r²SCAN run on Ca2Ir3O8 [No. 12] finished: conventional cell volume (26 atoms) = 338.0 Å³
TPSS run on wurtzite CdS [P63mc] finished: conventional cell volume = 104.7 Å³, number of atoms in the cell = 4
GGA-PBEsol run on MgPt6Pd [Fm-3m] finished: conventional cell volume = 476.9 Å³, number of formula units Z = 4
HSE run on Rb2Fe4Se3S3 [No. 6] finished: conventional cell volume (12 atoms) = 331.0 Å³
PET-OMat-S (machine-learned potential) run on ZrTiN2 [No. 187] finished: conventional cell volume = 43.65 Å³, number of formula units Z = 1
GFN1-xTB (tight binding) run on Nb3WS8 [No. 44] (remark: doubtful: this method may have relaxed the cell to another structure than the given one) finished: conventional cell volume = 403.7 Å³, number of formula units Z = 2, volume per atom = 16.82 Å³
GGA-PBEsol run on inverse perovskite Ti3InC finished: conventional cell volume = 74.04 Å³, number of atoms in the cell = 5
SevenNet-l3i5 (machine-learned potential) run on GeFe2O4 [No. 227] finished: conventional cell volume (56 atoms) = 621.1 Å³
mBEEF run on potassium metagallate [No. 122] finished: conventional cell volume (16 atoms) = 248.6 Å³, volume per atom = 15.54 Å³
SevenNet-l3i5 (machine-learned potential) run on YIn5AlN7 [R3m] finished: conventional cell volume (hexagonal axes, Z = 3) = 531.2 Å³
r²SCAN run on ScRhPd2H2 [I4/mmm] finished: conventional cell volume = 134.4 Å³, number of formula units Z = 2
GGA-PBEsol run on Ta4TiN5 [No. 187] finished: conventional cell volume (10 atoms) = 104.2 Å³
r2SCAN+U run on Ni3Al2O8 [No. 12] finished: conventional cell volume (Z = 2) = 258.4 Å³
rev-vdW-DF2 run on GaTeSe5Cl3 [No. 8] finished: conventional cell volume (20 atoms) = 725.2 Å³, volume per atom = 36.26 Å³
r2SCAN+rVV10 run on LiAlAs2O7 [No. 5] finished: conventional cell volume (22 atoms) = 235.2 Å³
Stillinger-Weber (force field) run on HgZn5Se6 [No. 156] finished: conventional cell volume = 283.3 Å³, number of atoms in the cell = 12
OFR2 run on aluminum thiophosphate [No. 82] finished: conventional cell volume = 263.9 Å³, number of formula units Z = 2
r²SCAN run on aluminum titanate [No. 62] finished: conventional cell volume (Z = 4) = 309.8 Å³
GGA-PBE run on Lu6MoSb2 [P-62m] finished: conventional cell volume (Z = 1) = 236.4 Å³
GGA-PBEsol run on CdAlAsS [R3m] finished: conventional cell volume (hexagonal axes, Z = 3) = 282.3 Å³
HSE run on RbScO2 [No. 164] finished: conventional cell volume = 59.04 Å³, number of formula units Z = 1
DFT-LDA run on InAl2As2Sb [Pm] finished: conventional cell volume = 309.0 Å³, number of formula units Z = 2
MS2 run on HfOHCl [No. 25] finished: conventional cell volume = 54.57 Å³, number of atoms in the cell = 4
SevenNet-l3i5 (machine-learned potential) run on CoRh2NiAl4 [No. 107] finished: conventional cell volume = 205.7 Å³, number of atoms in the cell = 16, volume per atom = 12.85 Å³
DFT-LDA run on AlNbN2 [No. 166] finished: conventional cell volume (hexagonal axes, Z = 3) = 110.9 Å³
HSE run on LiRhAl2 [No. 225] finished: conventional cell volume (16 atoms) = 214.1 Å³, volume per atom = 13.38 Å³
EAM (force field) run on TiW [No. 11] finished: conventional cell volume (Z = 2) = 67.71 Å³, volume per atom = 16.93 Å³
vdW-DF-C09 run on bcc vanadium finished: conventional cell volume (2 atoms) = 26.17 Å³
r²SCAN run on Au6InAl2 [No. 15] finished: conventional cell volume = 661.0 Å³, number of formula units Z = 4, volume per atom = 18.36 Å³
r²SCAN run on LiAg6F12 [R-3] finished: conventional cell volume (hexagonal axes) = 792.9 Å³, number of atoms in the cell = 57
GGA-PBEsol run on UNiSb [No. 194] (remark: doubtful: this method may have relaxed the cell to another structure than the given one) finished: conventional cell volume (Z = 2) = 109.1 Å³, volume per atom = 18.19 Å³
SevenNet-0 (machine-learned potential) run on Sn2Ta2O7 [No. 227] finished: conventional cell volume = 1239 Å³, number of atoms in the cell = 88